Computed values

Mg₂Ni₃As in R-3m, no. 166 by DFT-r2SCAN → energy above the convex hull 18 meV atom⁻¹, cohesive energy (E_coh) 3.74 eV/atom, density of states at the Fermi energy 0.54 per eV per atom, γ_band 7.62 mJ/(mol K²), ρ 6.18 g/cm3